Compound; Symmetry; Theory; Remark; Result
ZB indium monophosphide; -; PBEsol; -; "unit cell volume (8 atoms) 202.2 Å³; volume per atom 25.28 Å³"
orthorhombic HfZr2Ni3Al3 intermetallic; Amm2; MACE-MPA-0 (machine-learned potential); -; "unit cell volume (Z = 2) 286.2 Å³; volume per atom 15.90 Å³"
Ir2CoNi; I-4m2; PET-OMat-S (machine-learned potential); -; "conventional cell volume 101.1 Å³; number of formula units Z 2"
trigonal Sc3Cu3SeS5; P31m; HSE06; -; "unit cell volume 226.8 Å³; number of atoms in the cell 12"
Ba2Mg4Cd13; R3m; r2SCAN; -; "conventional cell volume (hexagonal axes) 1379 Å³; number of atoms in the cell 57"
tetragonal V4Rh intermetallic; I4/m; SevenNet-l3i5 (machine-learned potential); -; "unit cell volume 136.0 Å³; number of atoms in the cell 10"
half-Heusler HfRhAs; F-43m; PET-OMat-S+D3(BJ) (machine-learned potential); -; "volume of the conventional unit cell 217.8 Å³; number of formula units Z 4; volume per atom 18.15 Å³"
Ga2Te2Se; I41md; WC; -; conventional cell volume (Z = 4) 680.3 Å³
cubic Sr4GeAs4; P-43n; r2SCAN; -; volume of the conventional unit cell (Z = 8) 2119 Å³
tetragonal RhSn2 intermetallic; I4/mcm; r²SCAN+D4; -; "unit cell volume 233.8 Å³; number of formula units Z 4"
tetragonal CaVS3 (calcium vanadium sulfide); P4mm; SevenNet-0 (machine-learned potential); doubtful: it relaxed to a cell whose proportions differ from the given one's by over 8%; "conventional cell volume (5 atoms) 111.1 Å³; volume per atom 22.22 Å³"
WMoO6; P4mm; SevenNet-l3i5 (machine-learned potential); -; "unit cell volume 116.4 Å³; number of formula units Z 1"
tetragonal ScTa2Os5B2 (scandium tantalum osmium boride); P4/mbm; r2SCAN; -; "unit cell volume 270.6 Å³; number of formula units Z 2"
rhombohedral In3Al2P5 (indium aluminum phosphide); R-3m; PBEsol; -; "unit-cell volume (hexagonal axes) 557.1 Å³; number of formula units Z 3; volume per atom 18.57 Å³"
Fe6SnPb5; Imm2; r2SCAN; -; "unit cell volume 484.1 Å³; number of atoms in the cell 24"
FrZn2Br5; P21/m; r²SCAN+rVV10; -; "cell volume 522.6 Å³; number of formula units Z 2; volume per atom 32.66 Å³"